Computed values

r2SCAN predicts that B₂ReTi₂ in P4/mbm, tetragonal has a density of B p states at the Fermi level of 0.034 per eV per atom of any kind.